Simulation summary

AcBrCl2 [Pm] by r²SCAN+rVV10 => energy above the convex hull 2 meV/atom, E_coh 4.76 eV/atom, density ρ 5.23 g/cm^3, formation enthalpy with spin-orbit coupling -2.764 eV/atom
RbCoSbF6 [P3] by r²SCAN+U => energy above the convex hull 87 meV/atom, density ρ 4.10 g/cm^3, formation enthalpy with spin-orbit coupling -2.530 eV/atom
columbite titania by r2SCAN => energy above the convex hull 8 meV/atom, E_coh 6.77 eV/atom, density ρ 4.33 g/cm^3 [lab value: density 4.33 g/cm³ (columbite TiO2-II); TiO2 (rutile, P42/mnm): cohesive energy 6.5805 eV per atom (0 K)]
Rb2PuHCl6 [P-1] by r²SCAN+U => energy above the convex hull 81 meV/atom, density ρ 3.39 g/cm^3
AcTeCl [P4/nmm] by r²SCAN+rVV10 => energy above the convex hull 0.0 meV/atom, E_coh 5.00 eV/atom, density ρ 7.00 g/cm^3, formation enthalpy with spin-orbit coupling -2.437 eV/atom
C11H12N4 [C2/c] by r²SCAN+rVV10 => energy above the convex hull 228 meV/atom, E_coh 4.88 eV/atom, density ρ 1.36 g/cm^3
BiCuSCl2 [Cmcm] by r2SCAN => energy above the convex hull 31 meV/atom, E_coh 3.08 eV/atom, density ρ 5.68 g/cm^3, formation enthalpy with spin-orbit coupling -0.667 eV/atom
C10H13NO4 [P-1] by r²SCAN+rVV10 => energy above the convex hull 187 meV/atom, E_coh 4.76 eV/atom, density ρ 1.46 g/cm^3
Na2Ag2USe4 [C2/m] by r2SCAN => energy above the convex hull 20 meV/atom, E_coh 3.68 eV/atom, density ρ 6.03 g/cm^3
Dy2CdTe4 [Fd-3m] by r²SCAN+rVV10 (remark: 4f levels left out) => energy above the convex hull 22 meV/atom, density ρ 6.44 g/cm^3, formation enthalpy with spin-orbit coupling -1.306 eV/atom
C18H22N2O6 [C2] by r²SCAN+rVV10 => energy above the convex hull 208 meV/atom, E_coh 4.80 eV/atom, density ρ 1.39 g/cm^3
Mn3FeNb8O24 [P2] by r²SCAN+U => energy above the convex hull 1 meV/atom, density ρ 5.30 g/cm^3